DFT results

When Bi<sub>2</sub>AlBa in Cmcm is calculated with r²SCAN+rVV10, the electrons per atom (filled shells, Ba 5p) is 6.0, the band centre from the Fermi level (filled shells, Ba 5p) is -14.40 eV, the electrons per atom (filled shells, Al 3p) is 2.1, the electrons per atom (filled shells, Bi 6s) is 1.7, the band centre from the Fermi level (filled shells, Bi 6s) is -10.98 eV and the electrons per atom (filled shells, Bi 6p) is 3.8.
We ran r2SCAN on Rh<sub>4</sub>Sc<sub>3</sub> in R-3 and found that its interband ε2 (3 eV) is 14 and its interband ε2 (5 eV) is 14.
When Sr<sub>4</sub>SiGeO<sub>8</sub> in Cmmm is calculated with HSE06+BSE, the refractive index at 589 nm with excitons is 2.000.
We ran r²SCAN+rVV10 on C<sub>30</sub>H<sub>30</sub>N<sub>2</sub>O<sub>16</sub>Y<sub>2</sub> in P-1 and found that its distance to the next valence band is 0.01 eV.